Computed values

HfTi2N3 (Immm) by DFT-r2SCAN -> magnetic moment per formula unit 0.00 μB